According to r2SCAN meta-GGA, orthorhombic ErPtSi [#62] has a current spin polarisation (positive for majority spin) of 0.0 %, a lowest Drude plasma frequency in any crystal direction of 3.51 eV, a maximum plasma frequency over all directions of 5.17 eV, a resistivity × mean free path (ρλ) of 16.5 10⁻¹⁶ Ω m², a ρ × λ (best axis) of 10.6 10⁻¹⁶ Ω m² and a ρ0λ along the worst transport axis of 23.3 10⁻¹⁶ Ω m².